[r2SCAN] Pd5LaP2 (Immm): unit-cell volume = 270.7 Å³, number of formula units Z = 2
[rVV10] carbon ditelluride (CTe2) (Ibam): unit-cell volume = 398.1 Å³, number of formula units Z = 4